{"formula": "ordered Cd0.5Zn0.5S", "sg": "P-4m2", "xc": "PET-MAD-S 1.6 (machine-learned potential)", "cell volume [Å³]": 89.18, "number of atoms in the cell": 4}
{"formula": "AgAuTeS3", "sg": "P21/c", "xc": "DFT-r2SCAN", "cell volume (24 atoms) [Å³]": 617.8, "volume per atom [Å³]": 25.74}
{"formula": "LaIrH6", "sg": "F-43m", "xc": "DFT-r2SCAN", "cell volume (32 atoms) [Å³]": 376.6}
{"formula": "Rb7H5S", "sg": "Cmcm", "xc": "r2SCAN+rVV10", "cell volume (Z = 4) [Å³]": 1490}